According to HSE06, monoclinic Ba2Sn3O8 [C2/m, monoclinic] (+1.5% (001) biaxial strain) has a longest Sn–neighbour distance in the first coordination sphere of 2.221 Å and a strain along the (001) plane normal of -1.500 %.